Calculated properties

- ZrSe2I2 (C2/m), ultrathin sheet, 4 layers thick: PET-MAD-S 1.6+D3(BJ) (machine-learned potential) cleavage energy Ecl 0.26 J/m²
- HfZrSnS6 (R3), sheet, 2 layers: SevenNet-l3i5+D3(BJ) (machine-learned potential) cleavage energy Ecl 0.37 J/m²
- Zr2TiSn2Se10 (C2/m), ultrathin sheet, 2 layers thick: r2SCAN+D3(BJ) cleavage energy Ecl 0.35 J/m²
- Re2STe3 (P-1), sheet, 1 layer: r2SCAN+D3(BJ)-ATM cleavage energy Ecl 0.30 J/m²